Computed values

Q: What does r2SCAN+rVV10 give for SnSiC2 (R3m)?
A: The D_calc is 5.269 g cm⁻³, the mean nearest-neighbour distance is 1.954 Å, the lattice parameter a is 3.032 Å, the c-axis length is 40.58 Å and the mean radius of the first coordination shell around the tin site is 2.378 Å.